## Sr4Li4Al3Sn (P3m1)
GGA-PBEsol results
conventional cell volume: 330.7 Å³
number of formula units Z: 1

## HfWSi (Pnma)
r2SCAN meta-GGA results
cell volume (12 atoms): 197.3 Å³
volume per atom: 16.44 Å³

## Al6As2PSb3 (Pmm2)
GGA-PBEsol results
unit cell volume: 305.6 Å³
number of atoms in the cell: 12

## Mg4SSeTe2 (Amm2)
HSE06 hybrid DFT results
unit cell volume: 460.8 Å³
number of formula units Z: 2

## Zn3CdS4 (Pm-3m, #221)
r²SCAN+D4 results
volume of the unit cell: 137.4 Å³
number of atoms in the cell: 8
volume per atom: 17.17 Å³

## Sr2Ag2TeSeF2 (P4mm, #99)
r2SCAN meta-GGA results
unit cell volume: 171.6 Å³
number of formula units Z: 1

## PbZrO2I2 (P4mm, #99)
PBE+D3(BJ) results
volume of the conventional unit cell: 139.2 Å³
number of atoms in the cell: 6
volume per atom: 23.21 Å³

## HfSnPt2Se8 (P2/m, #10)
HSE06+D3(BJ) results
unit cell volume: 265.1 Å³
number of atoms in the cell: 12

## KRbGeI4 (Cmcm)
HSE06 hybrid DFT results
volume of the unit cell: 1256 Å³
number of atoms in the cell: 28

## B4N3As (Pmm2, #25)
PET-OMAD-S (machine-learned potential) results
unit-cell volume (Z = 1): 59.98 Å³

## lithium oxide (Li2O) (Pnma, #62)
r2SCAN meta-GGA results
volume of the conventional unit cell: 90.72 Å³
number of formula units Z: 4

## BaSr2CaSe4 (Cmmm, #65)
PET-OMat-S+D3(BJ) (machine-learned potential) results
cell volume V (16 atoms): 484.1 Å³
volume per atom: 30.26 Å³

## Ir2RhAl3 (Cmmm, #65)
OFR2 results
volume of the unit cell: 159.4 Å³
number of formula units Z: 2

## Mg2Sc (Fd-3m, #227)
r2SCAN meta-GGA results
volume of the unit cell (24 atoms): 558.5 Å³
volume per atom: 23.27 Å³

## Na3In2CoO6 (C2/m)
MACE-MPA-0 (machine-learned potential) results
cell volume V (24 atoms): 292.6 Å³
volume per atom: 12.19 Å³

## Zn2SeTe (R3m, #160)
PET-OMat-S (machine-learned potential) results
conventional cell volume (hexagonal axes): 319.1 Å³
number of formula units Z: 3